Calculated properties

Formula, Space group, Method, Remark, NaLi3Be2S4–NaLi3Be2Te4 mixing energy (Cm endmembers as reference) [meV/atom]
NaLi3Be2Te3S, Cm, DFT-PBEsol, doubtful: the cell and its end members may not have kept one structure, 10.65